* BOS(01-1) in P1, triclinic, 2 S termination above 2 B, from the bulk band edges: DFT-HSE06 surface electron affinity (EA) 4.0 eV
* CdSbO2F in P21/m, monoclinic, sheet, 2-layer stack: r2SCAN+D4 surface electron affinity (EA) 4.0 eV
* CdAg2SiSe3S(001) in Cm, monoclinic, a half-occupied layer of Ag termination above 2 Se, from the bulk band edges: DFT-HSE06 surface electron affinity (EA) 3.8 eV
* InBiTe(101) in Pnma, orthorhombic, Te termination above InTe, from the bulk band edges: DFT-HSE06 surface electron affinity (EA) 4.4 eV
* FeSeO3F(100) in P21/c, monoclinic, O termination above FeO, from the bulk band edges: r2SCAN+U surface electron affinity (EA) 5.0 eV
* beta-K2SO4-type dibarium silicate(101), 2 O termination above Ba, from the bulk band edges: DFT-r2SCAN surface electron affinity (EA) -0.3 eV
* AuLa3SiS7(10-10) in P63, hexagonal, S termination above S and La, from the bulk band edges: DFT-HSE06 surface electron affinity (EA) 3.5 eV
* Ge8S3Se3Te2 in Cm, monoclinic, sheet, 2-layer stack: r2SCAN+SOC (remark: doubtful) surface electron affinity (EA) 3.5 eV
* AlInCu2Te4(100) in I-42m, tetragonal, 15.2 Å thick film: WC surface electron affinity (EA) 3.7 eV
* SnS in P4/nmm, (001) surface, 11.5 Å film: DFT-HSE06 surface electron affinity (EA) 3.2 eV [measured: SnS (Pnma): surface electron affinity = 3.65 eV (single crystal, 300 K, XPS and IPES)]
* dicalcium germanate (Ca2GeO4) in Pnma, orthorhombic, (100) facet, Ca termination above 2 O, from the bulk band edges: DFT-HSE06 surface electron affinity (EA) 0.2 eV
* monoclinic aluminium niobate(001), O termination above AlO, from the bulk band edges: DFT-r2SCAN surface electron affinity (EA) 3.7 eV